Within SevenNet-0 (machine-learned potential), LiZn (Pm-3m) is found to have a volume of the unit cell of 30.25 Å³ and a number of formula units Z of 1.

HfZr2TiO8 (I-4) was studied in SevenNet-l3i5 (machine-learned potential), where its volume of the unit cell equals 272.4 Å³, its number of formula units Z equals 2 and its volume per atom equals 11.35 Å³.

Within GGA-PBEsol, V5Ni (P6_3/mmc) is found to have a volume of the unit cell of 153.8 Å³ and a number of atoms in the cell of 12.

CrMn2 (Fd-3m) was studied in r²SCAN, where its volume of the unit cell (Z = 8) equals 263.8 Å³ and its volume per atom equals 10.99 Å³.